Simulation summary

Crystal & Symmetry & Theory & Result \\
\hline
rock-salt ZnO & Fm-3m, #225 & PBE+D3(BJ) & unit cell volume 79.20 Å³; number of formula units Z 4 \\
monoclinic AlGa4BN2As4 & Cm, #8 & HSE06 & volume of the conventional unit cell (Z = 2) 414.1 Å³ \\
beta-InSe & P6_3/mmc, #194 & r2SCAN+rVV10 & volume of the unit cell 237.4 Å³; number of atoms in the cell 8; volume per atom 29.67 Å³ \\
InGa3P2Sb2 & P-4m2 & PBEsol & unit cell volume 203.8 Å³; number of formula units Z 1 \\
Cd3ZnTe4 & Pmm2 & HSE06 & cell volume V (8 atoms) 269.2 Å³ \\
Zr3C2 & R-3c & r²SCAN & conventional cell volume (hexagonal axes) 464.5 Å³; number of atoms in the cell 30 \\
orthorhombic Zn4Mn3Ta & Cmmm, #65 & PET-OMat-S (machine-learned potential) & volume of the unit cell 227.6 Å³; number of formula units Z 2 \\
Mn3Sn & I4/mmm & PBEsol & volume of the unit cell (Z = 2) 109.0 Å³ \\
orthorhombic AgW4 & Fmmm, #69 & PBE & volume of the unit cell 328.8 Å³; number of formula units Z 4 \\
orthorhombic Pd14NbTi & Cmmm, #65 & HSE06 & cell volume V (32 atoms) 478.7 Å³ \\
rhombohedral Al4NiPtRh2 & R-3m, #166 & r²SCAN & unit cell volume (hexagonal axes, 24 atoms) 316.8 Å³ \\
monoclinic Bi5Sb3S12 & Pm, #6 & PET-OMAD-S (machine-learned potential) & volume of the conventional unit cell 478.3 Å³; number of atoms in the cell 20; volume per atom 23.92 Å³ \\
triclinic InLiNa2Br2Cl4 & P1, #1 & PBEsol & unit cell volume 264.2 Å³; number of atoms in the cell 10 \\
wurtzite MgTe & P63mc & PBEsol+D3 & unit cell volume 131.7 Å³; number of formula units Z 2 \\
tetragonal NbHf4N4 & I4/m, #87 & r2SCAN-L & cell volume V 226.0 Å³; number of atoms in the cell 18 \\
marcasite-type RuSb2 & Pnnm, #58 & r²SCAN & cell volume V 128.9 Å³; number of atoms in the cell 6 \\
orthorhombic SnCs2Te4 & Pnma, #62 & PBEsol & unit cell volume 1118 Å³; number of formula units Z 4; volume per atom 39.94 Å³ \\
shandite-type Pb2Rh3Se2 & - & MACE-MPA-0 (machine-learned potential) & unit-cell volume (hexagonal axes) 433.2 Å³; number of atoms in the cell 21 \\
TaP3 & Imm2 & r²SCAN & unit cell volume (8 atoms) 127.9 Å³; volume per atom 15.99 Å³ \\
In2Ga2Sb3P & R3m & PBE & volume of the conventional unit cell (hexagonal axes) 741.4 Å³; number of atoms in the cell 24 \\
CuIn4 & Ccce & PBE & unit cell volume 484.2 Å³; number of formula units Z 4 \\
orthorhombic ZrPbO3 & Pnma, #62 & r²SCAN & unit-cell volume 303.2 Å³; number of formula units Z 4; volume per atom 15.16 Å³ \\
orthorhombic CdSrRaSb2 & Cmc2_1, #36 & PBEsol & volume of the unit cell 704.8 Å³; number of atoms in the cell 20 \\
orthorhombic PtW & Pmma, #51 & PBE & cell volume V (Z = 2) 62.16 Å³ \\